Simulation summary

Q: What does DFT (r2SCAN) give for rhombohedral Ta2Cr3Ge (R-3m, no. 166)?
A: The interband imaginary permittivity ε″ at 0.5 eV is 72, the interband imaginary permittivity ε″ at 0.75 eV is 54, the interband imaginary permittivity ε″ at 1 eV is 46, the interband imaginary permittivity ε″ at 1.25 eV is 43, the interband imaginary permittivity ε″ at 1.5 eV is 38 and the interband imaginary permittivity ε″ at 2 eV is 30.

Q: What does DFT (r2SCAN) give for orthorhombic CaPd2As (Pnma, no. 62)?
A: The interband imaginary permittivity ε″ at 3 eV is 12 and the interband imaginary permittivity ε″ at 5 eV is 5.9.

Task: estimate the DFT (r2SCAN) result for rhombohedral Y3Ni7Al2 (R-3m, no. 166).
Answer: interband imaginary permittivity ε″ at 0.5 eV 76, interband imaginary permittivity ε″ at 0.75 eV 67, interband imaginary permittivity ε″ at 1 eV 38, interband imaginary permittivity ε″ at 1.25 eV 29, interband imaginary permittivity ε″ at 1.5 eV 28 and interband imaginary permittivity ε″ at 2 eV 17

Task: estimate the DFT (r2SCAN) result for VMo5B4 (P4/m).
Answer: interband imaginary permittivity ε″ at 0.5 eV 111, interband imaginary permittivity ε″ at 0.75 eV 58, interband imaginary permittivity ε″ at 1 eV 42, interband imaginary permittivity ε″ at 1.25 eV 41, interband imaginary permittivity ε″ at 1.5 eV 36 and interband imaginary permittivity ε″ at 2 eV 21

Q: What does DFT (r2SCAN) give for Mg2Ni3As (P63/mmc)?
A: The interband imaginary permittivity ε″ at 3 eV is 13 and the interband imaginary permittivity ε″ at 5 eV is 6.9.

Task: estimate the DFT (r2SCAN) result for cubic SrPd4Ag (F-43m, no. 216).
Answer: interband imaginary permittivity ε″ at 0.5 eV 93, interband imaginary permittivity ε″ at 0.75 eV 50, interband imaginary permittivity ε″ at 1 eV 37, interband imaginary permittivity ε″ at 1.25 eV 17, interband imaginary permittivity ε″ at 1.5 eV 19 and interband imaginary permittivity ε″ at 2 eV 13

Task: estimate the DFT (r2SCAN) result for tetragonal Zr2CoRu (P4/mmm, no. 123).
Answer: interband imaginary permittivity ε″ at 3 eV 19 and interband imaginary permittivity ε″ at 5 eV 14

Task: estimate the DFT (r2SCAN) result for tetragonal ordered Mg2In0.5Ga2.5 (P4/mmm, no. 123).
Answer: interband imaginary permittivity ε″ at 3 eV 6.9 and interband imaginary permittivity ε″ at 5 eV 1.8

Task: estimate the DFT (r2SCAN) result for cubic BaSrPdAg (F-43m, no. 216).
Answer: interband imaginary permittivity ε″ at 0.5 eV 20, interband imaginary permittivity ε″ at 0.75 eV 5.3, interband imaginary permittivity ε″ at 1 eV 2.6, interband imaginary permittivity ε″ at 1.25 eV 4.6, interband imaginary permittivity ε″ at 1.5 eV 14 and interband imaginary permittivity ε″ at 2 eV 13

Task: estimate the DFT (r2SCAN) result for tetragonal Zr4NiBi2 (I4/mcm, no. 140).
Answer: interband imaginary permittivity ε″ at 3 eV 15 and interband imaginary permittivity ε″ at 5 eV 12

Task: estimate the DFT (r2SCAN) result for CaTiPt2Zn (I-4m2).
Answer: interband imaginary permittivity ε″ at 3 eV 16 and interband imaginary permittivity ε″ at 5 eV 8.2

Q: What does DFT (r2SCAN) give for orthorhombic Ti4PdCu (Cmmm, no. 65)?
A: The interband imaginary permittivity ε″ at 3 eV is 11 and the interband imaginary permittivity ε″ at 5 eV is 8.0.

Q: What does DFT (r2SCAN) give for tetragonal Pa2NiC2 (I4/mmm, no. 139)?
A: The interband imaginary permittivity ε″ at 0.5 eV is 38, the interband imaginary permittivity ε″ at 0.75 eV is 30, the interband imaginary permittivity ε″ at 1 eV is 13, the interband imaginary permittivity ε″ at 1.25 eV is 14, the interband imaginary permittivity ε″ at 1.5 eV is 13 and the interband imaginary permittivity ε″ at 2 eV is 19.

Task: estimate the DFT (r2SCAN) result for tetragonal RuRh3 (P4/mmm, no. 123).
Answer: interband imaginary permittivity ε″ at 0.5 eV 190, interband imaginary permittivity ε″ at 0.75 eV 104, interband imaginary permittivity ε″ at 1 eV 68, interband imaginary permittivity ε″ at 1.25 eV 56, interband imaginary permittivity ε″ at 1.5 eV 50 and interband imaginary permittivity ε″ at 2 eV 35

Q: What does DFT (r2SCAN) give for tetragonal Zr2CuGa2 (P4/mbm, no. 127)?
A: The interband imaginary permittivity ε″ at 0.5 eV is 50, the interband imaginary permittivity ε″ at 0.75 eV is 28, the interband imaginary permittivity ε″ at 1 eV is 26, the interband imaginary permittivity ε″ at 1.25 eV is 26, the interband imaginary permittivity ε″ at 1.5 eV is 29 and the interband imaginary permittivity ε″ at 2 eV is 22.

Q: What does DFT (r2SCAN) give for orthorhombic Sr3Pt2Zn3 (Cmcm, no. 63)?
A: The interband imaginary permittivity ε″ at 3 eV is 7.5 and the interband imaginary permittivity ε″ at 5 eV is 4.0.